DFT results

HSE06 gives substitutional cadmium on the copper site (Cd$_{\mathrm{Cu}}$) (site 1 of 3) in Ag$_5$Cu$_3$ (P4mm) (on 1 of 12 sublattice sites) an electronic density of states near the Fermi level (within about 0.4 eV) of 0.244 states/eV per atom.
r2SCAN+rVV10 gives Tl2SrGeI6 (R3) an iodine 5p occupation number per atom of 5.4 and an I 5p-band center vs. VBM (occupied states) of -1.50 eV.
TPSSh gives Ca$_6$SnO$_8$ (Fm$\bar{3}$m) (under an applied pressure of 3 GPa) a computed bandgap energy of 4.56 eV.
HSE06 gives Ni$_2$Ag$_2$In$_5$Bi (P3m1) (remark: doubtful: it includes the strain energy of another functional's geometry) a formation energy per atom of -0.03 eV/atom.
r2SCAN + spin-orbit coupling gives As$_2$Te$_2$S (R$\bar{3}$m) (remark: The undoped crystal's own electrons and holes change the coefficient by 10 μV/K or more up to 10¹⁸ per cm³ at 600 K and up to 10¹⁹ at 900 K, and the second set's often at heavier doping and lower temperature too. Those values hang on the gap, and on giving electrons and holes the same relaxation time. r2SCAN usually makes a gap too narrow. HSE06 gives these bands a gap of 0.81 eV) an electrical conductivity per relaxation time σ/τ of the undoped material at 600 K of 0.025 ×10¹⁸ per Ω m s and an electrical conductivity per relaxation time σ/τ of the undoped material at 900 K of 0.35 ×10¹⁸ per Ω m s.
r2SCAN gives HoNiSi$_2$ (Cmcm) an unscreened Drude plasma frequency ħω_p of 4.86 eV, a smallest principal Drude plasma energy ħω_p of 3.95 eV, a lowest plasmon frequency of 17.33 eV, an opaque-surface solar absorptance α$_{sol}$ of 46 %, a T$_{vis}$ of a 10 nm film of 26 % and a spectral width of the hyperbolic regime of 0.00 eV.
r2SCAN predicts that Pd$_8$Al$_{17}$Si$_4$ (I4$_1$/a) has a stiffness coefficient c$_{11}$ of 212 GPa, a stiffness coefficient c$_{12}$ of 91.4 GPa, a stiffness coefficient c$_{13}$ of 86.7 GPa, a stiffness coefficient c$_{33}$ of 166 GPa, a stiffness coefficient c$_{44}$ of 35.6 GPa and a stiffness coefficient c$_{66}$ of 48.4 GPa.
r2SCAN gives La$_2$PtNiZn$_4$ (Amm2) an electronic density of states near the Fermi level (within about 0.2 eV) of 0.437 states/eV per atom.